Compound, Space group, Theory, Remark, Result
YScCd intermetallic, I4mm, HSEsol, -, "near-Fermi-level density of states (DOS, window half-width ≈ 0.2 eV) 0.896 states/eV per atom; average band velocity magnitude at E_F 2.426 10⁵ m/s"
Ti4NiZn5, P4/mmm, DFT-r2SCAN, -, worst-axis ρ_0λ 25.2 ×10⁻¹⁶ Ω m²; current spin polarization 3 %
a-Nb21.7Ti3.6Bi2.7Zr2.1O69.8, -, DFT-r2SCAN, a learned potential made the glass, ε(0) 22.935
PrNd4N5, I4, r2SCAN shifted to the HSE06 gap, 4f levels left out, calculated absorption threshold measured from the band-gap energy 0.07 eV; direct absorption onset at α = 10 μm⁻¹ 1.22 eV; coefficient of direct absorption for 589 nm light 26 per μm; ideal solar conversion efficiency of a 0.5 micron thick PV cell without phonon-assisted absorption 20.2 %